DFT results

crystal, space group, case, theory, remark, result
monoclinic NHS2O4Cl2, P2_1/c, -, r2SCAN+rVV10, -, energy above hull 94 meV/atom; cohesive energy 3.51 eV/atom; density 2.22 g/cm³
cubic MgZrIrAl, F-43m, -, r2SCAN, -, bulk over shear modulus 2.23; longitudinal sound speed 5.35 km/s; transverse sound speed 2.84 km/s; mean sound speed 3.17 km/s; Debye temperature 370 K; minimum lattice thermal conductivity 0.94 W/(m K)
monoclinic Hf2NiSi2, C2/m, +2.4% biaxial (001) strain at constant perpendicular cell length, PBEsol, -, "density of states within about 0.2 eV of the Fermi level 0.544 states/eV per atom; energy relative to the unstrained cell 20.80 meV/atom; mean in-plane stress, positive in tension 8.596 GPa"
monoclinic Zr2CoSi2, C2/m, uniaxial strain ∥ [100]: -1%, r2SCAN, -, "density of states within about 0.2 eV of the Fermi level 0.661 states/eV per atom; energy relative to the unstrained cell 1.061 meV/atom; uniaxial stress, positive in tension -2.291 GPa"
rhombohedral HfTi6Sn4, R-3m, -, r2SCAN, -, computed band gap with spin-orbit coupling 0.00 eV
NbN, P-62m, -, r2SCAN, -, lattice constant a 5.225 Å; lattice constant c 2.909 Å
cubic YScAgAl, F-43m, -, r2SCAN, -, shear modulus 35.6 GPa; Young's modulus 92.5 GPa; Poisson ratio 0.30; density 5.06 g/cm³; hydrostatic bulk modulus 76.3 GPa; universal anisotropy index 0.64
tetragonal NH4GaF4, I4/mcm, p-type transport, r2SCAN + spin-orbit coupling, "The holes are so heavy that they may hop rather than move in bands, which the calculation assumes", Seebeck coefficient at 300 K (doping 1e+18 per cm³) 802 μV/K; Seebeck coefficient at 300 K (doping 1e+19 per cm³) 604 μV/K; Seebeck coefficient at 300 K (doping 1e+20 per cm³) 408 μV/K; Seebeck coefficient at 300 K (doping 1e+21 per cm³) 224 μV/K
orthorhombic ZrSnS4, Pmn2_1, "Bi incorporated on the Sn sublattice (Bi(Sn)), 1/4 substitution", HSE06, -, computed gap between filled and empty levels 0.000 eV
Hf4GeSiC2, P-6m2, -, r2SCAN, -, states at Fermi level with spin-orbit coupling 0.34 per eV per atom
hexagonal SmCdGa, P-62m, -, r2SCAN + spin-orbit coupling, "The undoped crystal's own electrons and holes change the coefficient by 10 μV/K or more up to 10²⁰ per cm³ at 300 K, up to 10²¹ at 600 K and up to 10²¹ at 900 K, and the second set's often at heavier doping and lower temperature too. Those values, of which some even have their sign reversed, hang on the overlap, and on giving electrons and holes the same relaxation time. r2SCAN can close a real gap. In the DFT code and without spin-orbit coupling, HSE06 gives these bands no gap", undoped Seebeck coefficient (300 K) -17 μV/K; undoped Seebeck coefficient (600 K) -26 μV/K; undoped Seebeck coefficient (900 K) -23 μV/K
hexagonal TiMoC2, P6_3/mmc, -, PBEsol, -, shear modulus 195 GPa; Young's modulus 482 GPa